Computed values

Compound	Space group	Theory	Bandwidth of hyperbolic dispersion [eV]	Mean interband ε″ (800–2500 nm)
La6IrZn5	Cmmm	DFT (r2SCAN)	0.00	37
AgZn2Al	Pmm2	DFT (r2SCAN)	0.00	67
Y2Pt4InSi3	P-4m2	DFT (r2SCAN)	0.00	25
RhPdSn	Pnma	DFT (r2SCAN)	0.00	35
BaRhAl2	Cmcm	DFT (r2SCAN)	0.00	34
ScHfGa6	P4/mmm	DFT (r2SCAN)	0.00	39
Ba4Ag3Au	Pmm2	DFT (r2SCAN)	0.00	22
Sr2Ag6InGa	C2/m	DFT (r2SCAN)	0.00	48
ZnGa4Bi	C2/m	DFT (r2SCAN)	0.00	60
YMgCu2Ga2	P-3m1	DFT (r2SCAN)	0.00	32
Sc2Au6In	C2/m	DFT (r2SCAN)	0.00	36
CaCu5-type YCu5	P6/mmm	DFT (r2SCAN)	0.00	38
LaPtCuGa5	Imm2	DFT (r2SCAN)	0.00	43
Y5ZrN6	C2/m	DFT (r2SCAN)	0.00	1.2
YRh12B6	R-3m	DFT (r2SCAN)	0.00	45
CaAu2InAl	P4/nmm	DFT (r2SCAN)	0.00	43